We ran r²SCAN+rVV10 on BrCl2Tl3 (P-3m1) and found that its unit cell volume (6 atoms) is 171.0 Å³.

When NiO5Sr4 (Immm) is calculated with r²SCAN+U, the cell volume (Z = 2) is 307.2 Å³.

When F7PPb (P-1) is calculated with r²SCAN+rVV10+SOC, the unit cell volume (Z = 2) is 217.3 Å³ and the volume per atom is 12.07 Å³.

We ran PET-OMat-S (machine-learned potential) on AgAlO2 (R3m) and found that its conventional cell volume (hexagonal axes) is 133.1 Å³, its number of atoms in the cell is 12 and its volume per atom is 11.09 Å³.

We ran PBEsol on CdZn3SSe3 (Cm) and found that its volume of the conventional unit cell is 366.4 Å³ and its number of formula units Z is 2.

When Au2CaIn (P4/mmm) is calculated with PBEsol, the conventional cell volume is 83.53 Å³, the number of formula units Z is 1 and the volume per atom is 20.88 Å³.

When C2H6N10S2 (P-1) is calculated with MACE-MPA-0+D3(BJ) (machine-learned potential), the unit cell volume (20 atoms) is 231.3 Å³.

We ran PBEsol on AsCu3Te4 (Pm) and found that its unit cell volume is 208.1 Å³ and its number of atoms in the cell is 8.

We ran r²SCAN on Ag4Pd5Y (Cmmm) and found that its cell volume is 335.2 Å³ and its number of atoms in the cell is 20.

We ran PBEsol on Cs2LiMn2NaTe4 (C222) (remark: not the ground state) and found that its cell volume V is 646.8 Å³ and its number of formula units Z is 2.

When AlCo6La12 (Im-3) is calculated with r²SCAN, the cell volume V (Z = 2) is 1048 Å³ and the volume per atom is 27.59 Å³.

When AgPt4Y (F-43m) is calculated with optB88-vdW, the cell volume is 435.4 Å³, the number of formula units Z is 4 and the volume per atom is 18.14 Å³.

We ran r²SCAN+rVV10 on TlNbSe2 (P-6m2) and found that its unit cell volume (Z = 1) is 98.48 Å³.

When Ta3Nb5Au2 (Amm2) is calculated with PBEsol, the unit cell volume is 347.4 Å³ and the number of atoms in the cell is 20.

We ran PBEsol on GeHf2O8Zr (Cm) and found that its conventional cell volume is 325.7 Å³ and its number of formula units Z is 2.

We ran rVV10 on HfMoSe3Te (P3m1) and found that its unit-cell volume is 147.9 Å³ and its number of atoms in the cell is 6.